First-principles data

trigonal InGa2Al3Sb6 [P3m1, no. 156] was studied in PET-OMat-S (machine-learned potential), where its unit cell volume equals 374.4 Å³, its number of atoms in the cell equals 12 and its volume per atom equals 31.20 Å³.

double perovskite NaLa2TaO6 was studied in DFT (r2SCAN), where its conventional cell volume equals 277.6 Å³, its number of formula units Z equals 2 and its volume per atom equals 13.88 Å³.

tetragonal Pb2ZnNi3O6 [P4/nmm, no. 129] was studied in r²SCAN+U, where its conventional cell volume (Z = 2) equals 318.7 Å³ and its volume per atom equals 13.28 Å³.

tetragonal Y2NiCuC [P4/mmm, no. 123] was studied in optB86b-vdW, where its volume of the conventional unit cell (Z = 1) equals 87.48 Å³ and its volume per atom equals 17.50 Å³.

Within DFT (PBEsol), monoclinic InSnAu4Sb2Bi4 [Pm, no. 6] is found to have a unit cell volume of 318.8 Å³ and a number of formula units Z of 1.

Within DFT (PBEsol), Mg4STe3 [Cm] (remark: doubtful: two programs disagree under PBEsol) is found to have a unit-cell volume of 484.4 Å³, a number of atoms in the cell of 16 and a volume per atom of 30.27 Å³.

rhombohedral CaThTe2 [R3m, no. 160] was studied in HSEsol, where its unit cell volume (hexagonal axes) equals 366.5 Å³ and its number of formula units Z equals 3.

tetragonal La2InGe [P4/mmm, no. 123] was studied in hybrid DFT (HSE06), where its cell volume equals 112.7 Å³ and its number of formula units Z equals 1.